Simulation summary

We ran r2SCAN with HSE06 band edges on a H interstitial (H_i) in YLa3O6 [R-3, no. 148] (in the growth that favours it most) and found that its formation energy with Fermi level in mid gap is 0.81 eV.

When SrMgAu2Al2 [P-3m1] is calculated with HSE (remark: without LO-TO splitting), the highest zone-center phonon is 300 cm-1.

We ran GGA-PBEsol on Mo2AgLuO8 [P-3m1, no. 164] (at 10 GPa) and found that its electron effective mass is 1.54 m_e.

When C4H9Br3FMnN [P21, no. 4] is calculated with r2SCAN+rVV10, the nearest neighbours (N–H) is 1.03 Å, the nearest neighbours (H–C) is 1.09 Å, the nearest neighbours (C–F) is 1.41 Å, the nearest neighbours (H–Br) is 2.49 Å and the nearest neighbours (Mn–Br) is 2.65 Å.